Computed values

PbCd6O8 (space group Fm-3m), temperature: 300 by HSE06 → HSE06 BTE lattice thermal conductivity κL in the best-conducting direction at 300 K 3.16 W/mK, mean phonon thermal conductivity κph at 300 K for isotopically pure material (Boltzmann transport, HSE06) 3.18 W/mK, four-phonon scattering rate normalized to the total rate for heat-carrying phonons at 300 K (BTE at the HSE06 level) 10.4 %, Λ at κ_cum/κL = 0.5 (HSE06 phonon BTE, 300 K) 32.7 nm, aa component of the lattice thermal conductivity tensor at 300 K (phonon Boltzmann equation, DFT-HSE06) 3.16 W/mK, HSE06 phonon thermal conductivity in the b direction at 300 K from Boltzmann transport theory 3.16 W/mK